DFT results

With r2SCAN+rVV10 with HSE06 band edges, we obtain for As_S in PtS2 (R-3m) a reorganisation energy λ for electron capture by a centre of charge 0 of 0.07 eV and a FWHM at 300 K of the luminescence from electron capture by a centre of charge 0 of 0.15 eV.